Simulation summary

orthorhombic Al2InP2Sb (Imm2, no. 44) by DFT (r2SCAN) => lowest zone-centre optic mode frequency (negative when imaginary) 69.08 1/cm, average lattice thermal conductivity at room temperature 24.36 W/m·K, orientation-averaged phonon thermal conductivity at room temperature for isotopically pure material 24.52 W/m·K
tetragonal Ga2AgZr (P4/mmm, no. 123), external pressure of 1.5 GPa by DFT (r2SCAN) => lowest zone-centre optic mode frequency (negative when imaginary) 93.22 1/cm
Be3ZnSe4 (Amm2) by DFT (r2SCAN) => lowest zone-centre optic mode frequency (negative when imaginary) 75.69 1/cm
tetragonal Au4Pd4Ge (I4/mmm, no. 139) by hybrid DFT (HSE06) => lowest zone-centre optic mode frequency (negative when imaginary) 64.63 1/cm